DFT results

Sb in Fm-3m
functional: DFT-LDA
unit-cell volume (4 atoms): 105.5 Å³

ScTaO4 in P-1
functional: DFT (PBEsol)
unit-cell volume (Z = 2): 129.8 Å³

Au4Cu2Pd3Sn3 in No. 156
functional: DFT (PBE)
unit-cell volume (12 atoms): 242.4 Å³

HfNb2Si3Ge3 in No. 5
functional: r2SCAN+SOC
unit-cell volume: 284.1 Å³
number of formula units Z: 2

LiBaMg3Te4I in No. 198
functional: r2SCAN+rVV10
unit-cell volume: 1382 Å³
number of atoms in the cell: 40

InAlAsP in Pmm2
functional: SevenNet-0 (machine-learned potential)
unit-cell volume: 99.09 Å³
number of formula units Z: 1

Cd2Hg2ZnS5 in No. 119
functional: HSE06 hybrid DFT
unit-cell volume: 489.4 Å³
number of formula units Z: 2
volume per atom: 24.47 Å³

Pt5NiAg4 in No. 123
functional: BEEF-vdW
unit-cell volume (10 atoms): 163.7 Å³

Rb2MgBr2Cl2 in No. 139
functional: r2SCAN+rVV10
unit-cell volume (Z = 2): 419.0 Å³
volume per atom: 29.93 Å³

MgHf4N5 in No. 71
functional: DFT (PBEsol)
unit-cell volume (20 atoms): 224.3 Å³
volume per atom: 11.21 Å³

SrAl2S4 in No. 97
functional: r2SCAN meta-GGA
unit-cell volume: 331.1 Å³
number of atoms in the cell: 14

alpha-SnO
functional: r2SCAN+rVV10
unit-cell volume: 68.54 Å³
number of atoms in the cell: 4

Ac2Te3Cl in P21/c
functional: r2SCAN+D4
unit-cell volume (Z = 4): 785.5 Å³

Ga3AlAs4 in P3m1
functional: DFT-LDA
unit-cell volume: 177.8 Å³
number of formula units Z: 1

ilmenite-type NaNbO3
functional: DFT (PBE)
unit-cell volume (hexagonal axes, Z = 6): 398.7 Å³
volume per atom: 13.29 Å³

ZrCu8 in No. 139
functional: DFT (PBEsol)
unit-cell volume: 227.3 Å³
number of formula units Z: 2